IrRh4Y2B4 [Fmmm] by DFT (r2SCAN) -> unscreened plasma energy of the conduction electrons 3.13 eV, smallest principal Drude plasma energy ħω_p 2.75 eV, energy of the lowest plasmon mode 13.86 eV, total solar absorptance of an opaque surface 47 %, T_lum (film thickness 10 nm) 24 %, bandwidth of hyperbolic dispersion 0.00 eV
RuMgB4 [Pbam] by DFT (r2SCAN) -> unscreened plasma energy of the conduction electrons 3.22 eV, smallest principal Drude plasma energy ħω_p 2.02 eV, energy of the lowest plasmon mode 21.57 eV, total solar absorptance of an opaque surface 55 %, T_lum (film thickness 10 nm) 29 %, bandwidth of hyperbolic dispersion 0.00 eV
Bi2Yb [Cmcm] by r²SCAN+rVV10 -> unscreened plasma energy of the conduction electrons 4.47 eV, smallest principal Drude plasma energy ħω_p 2.03 eV, energy of the lowest plasmon mode 14.01 eV, plasmonic figure of merit −ε′/ε″ at 633 nm 0.40, total solar absorptance of an opaque surface 34 %, T_lum (film thickness 10 nm) 27 %
LaSrGe4 [I-4m2] by DFT (r2SCAN) -> unscreened plasma energy of the conduction electrons 3.56 eV, smallest principal Drude plasma energy ħω_p 2.98 eV, energy of the lowest plasmon mode 13.52 eV, plasmonic figure of merit −ε′/ε″ at 633 nm 0.01, total solar absorptance of an opaque surface 44 %, T_lum (film thickness 10 nm) 28 %
ordered Na0.5Li2.5Sn2 [R3m] by DFT (r2SCAN) -> unscreened plasma energy of the conduction electrons 2.74 eV, smallest principal Drude plasma energy ħω_p 2.45 eV, energy of the lowest plasmon mode 12.06 eV, total solar absorptance of an opaque surface 50 %, T_lum (film thickness 10 nm) 28 %, bandwidth of hyperbolic dispersion 0.00 eV
NaCu3Ru4O12 [Im-3] by r²SCAN+U -> unscreened plasma energy of the conduction electrons 2.72 eV, energy of the lowest plasmon mode 1.21 eV, width of the transparency window above the plasmon 0.00 eV, total solar absorptance of an opaque surface 65 %, T_lum (film thickness 10 nm) 54 %, average interband ε₂ between 800 and 2500 nm 5.4
In5Mg2 [I4/mmm] by DFT (r2SCAN) -> unscreened plasma energy of the conduction electrons 4.52 eV, smallest principal Drude plasma energy ħω_p 3.64 eV, energy of the lowest plasmon mode 11.36 eV, plasmonic figure of merit −ε′/ε″ at 633 nm 0.51, total solar absorptance of an opaque surface 27 %, T_lum (film thickness 10 nm) 10 %
Ru5PdGa6 [Immm] by DFT (r2SCAN) -> unscreened plasma energy of the conduction electrons 5.03 eV, smallest principal Drude plasma energy ħω_p 4.48 eV, energy of the lowest plasmon mode 19.58 eV, total solar absorptance of an opaque surface 44 %, T_lum (film thickness 10 nm) 32 %, bandwidth of hyperbolic dispersion 0.00 eV
Sn3CuSr2 [Fmmm] by DFT (r2SCAN) -> unscreened plasma energy of the conduction electrons 1.82 eV, smallest principal Drude plasma energy ħω_p 1.36 eV, energy of the lowest plasmon mode 11.69 eV, total solar absorptance of an opaque surface 54 %, T_lum (film thickness 10 nm) 24 %, bandwidth of hyperbolic dispersion 0.00 eV
Ni2LaGe3 [I4/mmm] by DFT (r2SCAN) -> unscreened plasma energy of the conduction electrons 3.98 eV, smallest principal Drude plasma energy ħω_p 2.55 eV, energy of the lowest plasmon mode 15.24 eV, plasmonic figure of merit −ε′/ε″ at 633 nm 0.01, total solar absorptance of an opaque surface 44 %, T_lum (film thickness 10 nm) 33 %
CuBa [P6_3/mmc] by r²SCAN+rVV10 -> unscreened plasma energy of the conduction electrons 2.88 eV, smallest principal Drude plasma energy ħω_p 2.70 eV, energy of the lowest plasmon mode 6.85 eV, plasmonic figure of merit −ε′/ε″ at 633 nm 1.1, total solar absorptance of an opaque surface 41 %, T_lum (film thickness 10 nm) 50 %
SrCaPt2Zn2 [P-3m1] by DFT (r2SCAN) -> unscreened plasma energy of the conduction electrons 5.01 eV, smallest principal Drude plasma energy ħω_p 3.22 eV, energy of the lowest plasmon mode 6.97 eV, plasmonic figure of merit −ε′/ε″ at 633 nm 0.24, total solar absorptance of an opaque surface 43 %, T_lum (film thickness 10 nm) 33 %